DFT results

compound  symmetry  theory  result
Hf4Ti2C2N3  C2/m  PBEsol  cell volume 265.1 Å³; number of atoms in the cell 22
Cs5NaSe3  P-62m  PBEsol  cell volume 397.0 Å³; number of atoms in the cell 9; volume per atom 44.11 Å³
caesium hexafluoronickelate(IV) (Cs2NiF6)  Fm-3m  MACE-MPA-0 (machine-learned potential)  cell volume (36 atoms) 799.8 Å³
Pb4PtO6  R-3c  PBE  cell volume (hexagonal axes, 66 atoms) 1131 Å³; volume per atom 17.13 Å³
CsRbNaAs  P-3m1  r²SCAN+rVV10  cell volume 296.6 Å³; number of atoms in the cell 8; volume per atom 37.07 Å³
Sn2SeTe  P4/mmm  SevenNet-l3i5 (machine-learned potential)  cell volume 121.2 Å³; number of formula units Z 1
Cs2KYCl6  Fm-3m  r²SCAN0  cell volume 1396 Å³; number of atoms in the cell 40
MgSc3O  Pm-3m  HSE12  cell volume 89.32 Å³; number of formula units Z 1
ScBN2  P3m1  PET-OMat-S (machine-learned potential)  cell volume 41.37 Å³; number of atoms in the cell 4
CaMgLaAg  P4mm  r2SCAN  cell volume 115.1 Å³; number of atoms in the cell 4; volume per atom 28.79 Å³
hexagonal antiperovskite SbBa3N  -  optB88-vdW  cell volume (10 atoms) 332.6 Å³; volume per atom 33.26 Å³
thallium lead triiodide (TlPbI3)  Cmcm  HSEsol  cell volume (20 atoms) 803.2 Å³
Pd4NiCuSn2  Pmmm  HISS  cell volume 120.2 Å³; number of formula units Z 1
Au3InSb  P2/m  PBE  cell volume (10 atoms) 231.9 Å³
Nb6AlBi  Pm-3  LDA  cell volume 141.5 Å³; number of atoms in the cell 8
Co2HfSiGe  Cmcm  N12  cell volume (20 atoms) 268.2 Å³
TaNbP2  P-6  PET-MAD-S 1.6 (machine-learned potential)  cell volume (12 atoms) 215.7 Å³; volume per atom 17.98 Å³
Na3LiLaBr5  R3m  HSEsol  cell volume (hexagonal axes, 30 atoms) 745.2 Å³; volume per atom 24.84 Å³
TaBi7H2  C2/m  PBEsol  cell volume 2202 Å³; number of atoms in the cell 80; volume per atom 27.52 Å³
CrGa4  Im-3m  r2SCAN  cell volume 175.6 Å³; number of formula units Z 2
K4TeO5  P4_2/mnm  HSE06  cell volume (40 atoms) 729.2 Å³
FeRhAu  P4/nmm  PBEsol  cell volume (6 atoms) 84.49 Å³
Ba3Hf2Te7  I4/mmm  PET-MAD-S 1.6 (machine-learned potential)  cell volume (24 atoms) 889.4 Å³; volume per atom 37.06 Å³
ordered GaTe0.25Se0.25S0.5  P3m1  PET-MAD-S 1.6+D3(BJ) (machine-learned potential)  cell volume 193.8 Å³; number of atoms in the cell 8
ruarsite (RuAsS)  P2_1/c  HSE06  cell volume 190.8 Å³; number of formula units Z 4
MoW2  Fmmm  MACE-MPA-0 (machine-learned potential)  cell volume 191.0 Å³; number of atoms in the cell 12
Ca3Pd3Ga2  Cmcm  r2SCAN  cell volume (Z = 4) 683.2 Å³
Sn4SSeTe2  P2/m  PBE  cell volume 233.8 Å³; number of atoms in the cell 8
ordered In0.25Al0.75As0.25Sb0.75  P3m1  PET-OMat-S (machine-learned potential)  cell volume (8 atoms) 240.5 Å³
ThS3  Cmcm  r²SCAN+rVV10  cell volume (16 atoms) 422.9 Å³
KNaSbH  P3m1  r2SCAN  cell volume (4 atoms) 117.0 Å³; volume per atom 29.26 Å³
GeSi3O8  C2  PBEsol  cell volume 352.7 Å³; number of formula units Z 2